Task: estimate the r2SCAN+rVV10 result for K2BeVSe4 (space group Fddd, #70).
Answer: V local moment 1.08 μ_B and Se local moment -0.04 μ_B

Task: estimate the DFT (PBEsol) result for LaNi4P3 (space group P4/mmm, #123).
Answer: ρ_calc 6.88 g cm⁻³, energy relative to competing phases 72 meV/atom and density of states at the Fermi energy 0.80 per eV per atom

Task: estimate the DFT (r2SCAN) result for MgRh3Ga2 (space group P6/mmm, #191).
Answer: atomic volume 16.5 Å^3/atom

Q: What does DFT (r2SCAN) give for BiCuS3 (space group Pnma, #62)?
A: The elastic stiffness C11 is 58.5 GPa, the elastic stiffness C12 is 6.8 GPa, the elastic stiffness C13 is 17.5 GPa, the elastic stiffness C22 is 132 GPa, the elastic stiffness C23 is 41.4 GPa and the elastic stiffness C33 is 88.5 GPa.

Task: estimate the hybrid DFT (HSE06) result for RbSnIO6 (space group P6322).
Answer: high-frequency dielectric constant ε∞ 2.75, refraction index 1.66, linear birefringence 0.210, sub-bandgap reflectance 0.062 and electronic polarisability 13.6 Å³ per formula unit

Q: What does DFT (r2SCAN) give for HfNi9Al2 (space group P4/mmm)?
A: The color coordinate L* is 84, the a* coordinate in CIELAB color space is 0.00, the b* coordinate in CIELAB colour space is 7 and the CIE 1976 a,b chroma is 7.

Q: What does HSE03 give for Ir2Cu2Pt (space group C2/m, #12)?
A: The DOS near EF (about ±0.2 eV) is 0.557 states/eV per atom.

Task: estimate the r2SCAN with HSE06 band edges result for the O self-interstitial in rock salt BaO (space group Fm-3m, #225) (optimal growth conditions for forming the defect) (remark: further charges may be stable).
Answer: formation energy (EF = Eg/2) 0.78 eV

Q: What does DFT (LDA) give for Sc2Se2Te (space group Immm, #71)?
A: The atomic volume is 25.1 Å^3/atom.

Task: estimate the DFT (r2SCAN) result for Cu4Au5Ge (space group P4/mmm, #123).
Answer: average interband contribution to Im(ε) in the 800–2500 nm range 36

Q: What does DFT (r2SCAN) give for ZrHg3 (space group Pm-3m, #221)?
A: The avg. Bader vol. (Zr) is 15.9 Å^3 and the avg. Bader vol. (Hg) is 23.3 Å^3.

Q: What does r2SCAN+rVV10 give for K2Zn2AsP (space group P-6m2, #187)?
A: The Vzz(K) is -1.57 ×10²¹ V/m², the asymmetry parameter η of the K EFG tensor is 0.00, the K quadrupolar coupling magnitude is 2.29 MHz, the highest nuclear quadrupole resonance frequency of potassium is 1.15 MHz, the Vzz(As) is -3.15 ×10²¹ V/m² and the asymmetry parameter η of the As EFG tensor is 0.00.

Q: What does hybrid DFT (HSE06) give for NiHf3S6 (space group R-3, #148)?
A: The maximum absolute local magnetic moment on Ni (atomic-sphere integration) is 0.95 μ_B.

Task: estimate the DFT (r2SCAN) result for Ca3Al5 (space group Cmcm, #63).
Answer: free-carrier plasma frequency 2.76 eV, square root of the mean-square Fermi velocity 5.03 ×10⁵ m/s, ρ·λ 34.2 ×10⁻¹⁶ Ω m², minimum plasma frequency 1.79 eV, Drude plasma energy (maximum over directions) 3.71 eV and product of resistivity and electron mean free path along the most favourable axis 19.4 ×10⁻¹⁶ Ω m²

Q: What does r2SCAN+rVV10 give for the (010) surface of Bi3GaS6 (space group Cmc21) (ending in 2 S over S)?
A: The surface energy is 0.61 J m-2.

Q: What does r2SCAN+rVV10 give for Y4C2Te (space group R-3m)?
A: The EF-referenced center of mass of the occupied Te 5p partial DOS is -3.33 eV.

Task: estimate the DFT (r2SCAN) result for K2BaS12O12 (space group P2/c, #13).
Answer: ΔE(VB1–VB2) 0.00 eV

Q: What does DFT (r2SCAN) give for GeRuSe (space group Pmn21, #31)?
A: The refractive index na (E ∥ a) is 4.058, the refractive index for light polarized along the b axis is 4.408 and the n (E ∥ c) is 4.694.

Q: What does DFT (PBEsol) give for Cs2RbRhCl6 (space group Fm-3m)?
A: The electron effective mass m* is 0.78 m_e.

Task: estimate the r2SCAN+rVV10 result for Rb3Ce3MgSe8 (space group R-3m).
Answer: formation enthalpy -1.75 eV per atom

Task: estimate the r2SCAN+U result for LiPuCl5 (space group C2/c).
Answer: distance to the convex hull 34 meV/atom and ρ_calc 3.30 g cm⁻³

Q: What does DFT (r2SCAN) give for Mg2TiIr2 (space group I4/mmm, #139)?
A: The magnetic moment is 0.00 μB per atom.

Task: estimate the DFT (r2SCAN) result for La2Pt7 (space group R-3m, #166).
Answer: real part of the relative permittivity at 633 nm -4.2 and imaginary part of the relative permittivity at 633 nm 27

Task: estimate the r2SCAN+U result for TlCeW2O8 (space group C2/c).
Answer: thallium 6s occupation number per atom 1.9, occupied Tl 6s band centre relative to the VBM -4.80 eV, thallium 6p occupation number per atom 0.4, occupied Tl 6p band centre relative to the VBM -5.35 eV, cerium 5d occupation number per atom 1.1 and occupied Ce 5d band centre relative to the VBM -5.51 eV

Task: estimate the DFT (r2SCAN) result for Mg2Zn3STe4 (space group R3m, #160).
Answer: lowest zone-centre optic mode frequency (negative when imaginary) 25.19 1/cm

Task: estimate the DFT (r2SCAN) result for CaGe (space group Cmcm, #63).
Answer: Ca 3d projected DOS at the Fermi level (states/eV per Ca atom) 0.36, Ge 4s projected DOS at the Fermi level (states/eV per Ge atom) 0.030 and Ge 4p projected DOS at the Fermi level (states/eV per Ge atom) 0.22

In the lab, CdCl2 (R-3m) shows a cohesive energy of 2.57 eV per atom (heats of formation) and a density of 4.05 g/cm³ (given as relative density).
Task: estimate the r2SCAN+rVV10 result for CdCl2 (space group R-3m, #166).
Answer: distance to the convex hull 0.0 meV/atom, cohesive energy 2.75 eV per atom and ρ_calc 4.11 g cm⁻³

Q: What does MACE-MPA-0 (machine-learned potential) give for CaTl2GeSe4 (space group I-42m, #121)?
A: The atomic volume is 29.7 Å^3/atom.

Q: What does hybrid DFT (HSE06) give for MgGa2O4 (space group P2/c, #13)?
A: The magnetic moment is 0.00 μB per atom.

Q: What does r2SCAN+rVV10 give for the HfSiS/BiOCl monolayer contact?
A: The unrelaxed separation energy per unit area is 0.232 J m-2, the interfacial spacing is 3.23 Å, the work function Φ of the contact is 4.74 eV and the E_vac(with sheet) − E_vac(without sheet) is -0.00828 eV.

Q: What does DFT (r2SCAN) give for Ca5LaMg4 (space group P4/mmm, #123)?
A: The first-neighbor distance r(Ca–Mg) is 3.42 Å and the first-neighbor distance r(Ca–La) is 3.87 Å.

Q: What does DFT (r2SCAN) give for HfTi3Zr4N2 (space group Fmmm, #69)?
A: The lowest zone-centre optic mode frequency (negative when imaginary) is 75.89 1/cm.